According to r2SCAN+rVV10 shifted to the HSE06 gap, triclinic C$_{13}$H$_{12}$N$_2$O$_3$ (P-1, triclinic) has a photon energy hν at the 1 per micron onset of direct absorption of 4.69 eV, a computed optical absorption onset relative to E$_g$ of 0.67 eV, a photon energy hν at the 10 per micron onset of direct absorption of 4.99 eV, an absorption coefficient at 589 nm from direct transitions of 0.00 per μm and an ideal solar conversion efficiency of a 0.5 micron thick PV cell without phonon-assisted absorption of 0.0 %.
In the lab, SiC (4H, P63mc) shows a thermal conductivity of 4.9 W/(cm K), or 490 W/(m K) (298 K, high purity) and a thermal conductivity of 345 W/(m K) (single crystal, along c, 300 K, semi-insulating). In the lab, SiC (hexagonal α, P63mc) shows a thermal conductivity of 490 W/(m K) (single crystal, in the basal plane, 298 K). At the PBEsol level, tetragonal SiC (P4$_2$/mnm, tetragonal) shows a lowest zone-centre optic mode frequency (negative when imaginary) of 140.7 cm-1, a directionally averaged lattice thermal conductivity κ$_L$ at 300 K of 407.9 W/(m K), a 300 K lattice thermal conductivity (LTC) transverse to the c axis of 348.2 W/(m K), a κ$_L$ along the c axis at 300 K of 527.2 W/(m K) and an average κ$_L$ at 300 K (isotopically pure) of 445.4 W/(m K).
At the PET-OMat-S (machine-learned potential) level, YTi5Al4 (P4/mmm) shows an enthalpy of formation of -0.2 eV atom⁻¹.
According to r2SCAN, trigonal CaScCu$_2$Si$_2$ (P-3m1, trigonal) has a magnitude of the Sc quadrupole coupling constant of 6.77 MHz, a max. NQR freq. (Sc) of 1.45 MHz, a principal component of the electric field gradient at the copper site of 4.67 ×10²¹ V/m², an EFG asymmetry (Cu) of 0.00, a magnitude of the Cu quadrupole coupling constant of 24.9 MHz and a max. NQR freq. (Cu) of 12.4 MHz.
According to r2SCAN, a neutral Tl vacancy in Ho3Tl (Pm-3m) (remark: 4f moments left out) has a total magnetic moment difference (cell with one vacancy minus perfect cell) of 1.94 Bohr magnetons.
At the HSE06 level, orthorhombic KCaH$_3$ (Pnma, orthorhombic) shows an enthalpy of formation of -0.4 eV atom⁻¹.
According to r2SCAN, monoclinic Sr$_2$Zn(OH)$_6$ (P2$_1$/c, monoclinic) has a per-axis rms displacement of Sr atoms from equilibrium at 0 K of 0.043 Å, a per-axis rms displacement of Zn atoms from equilibrium at 0 K of 0.050 Å, a per-axis rms displacement of O atoms from equilibrium at 0 K of 0.067 Å and a per-axis rms displacement of H atoms from equilibrium at 0 K of 0.136 Å.
According to r2SCAN+rVV10 with HSE06 band edges, TaN(110)/ML WS$_2$ (remark: this method failed a lab check: a barrier's change between two contacts, against spectra) has a Schottky barrier Φ$_n$ of 0.497 eV and a Schottky barrier Φ$_p$ of 1.57 eV.
At the r2SCAN with HSE06 band edges level, a Ni-on-Cd substitution in monteponite (CdO) shows a charge-state transition level (2+/+) referenced to the VBM of 0.87 eV, a charge-state transition level (2+/+) under the CBM of 0.03 eV, a charge-state transition level (+/0) referenced to the VBM of 0.89 eV and a charge-state transition level (+/0) under the CBM of 0.01 eV.
At the PBEsol level, rhombohedral Zn$_2$InGa$_3$O$_8$ (R-3m, rhombohedral) shows a computed E$_g$ (direct) of 2.027 eV.
At the r2SCAN level, tetragonal ZrTiSb (I4/mmm, tetragonal) shows a shear modulus of 51.5 GPa, a Young modulus of 135 GPa, a Poisson's ratio ν of 0.31, a density of 6.99 g/cc, a bulk modulus (K) of 119 GPa and a universal anisotropy index (5G_V/G$_R$ + K$_V$/K$_R$ − 6) of 1.1.
At the HSE06 level, orthorhombic Cs$_2$CeS$_3$ (Cmcm, orthorhombic) shows a computed minimum direct energy gap of 2.29 eV, a computed E$_g$ (with SOC) of 2.15 eV and a computed direct gap E$_g$,dir with spin-orbit coupling included of 2.15 eV.